According to Boltzmann equation in the hybrid HSE06, Sc2GeO5 (C2/c) (temperature: 300) has a LTC in the most thermally resistive direction at 300 K from the phonon Boltzmann equation at the HSE06 level of 9.17 W/m-K, an anisotropy factor κ_lat(max)/κ_lat(min) at T = 300 K from the BTE with the HSE06 hybrid functional of 1.17, a HSE06-BTE average phonon linewidth normalized by frequency at 300 K of 1.24 % and a proportion of lattice thermal conductivity due to interband phonon tunnelling at 300 K (Boltzmann transport, HSE06) of 7.74 %.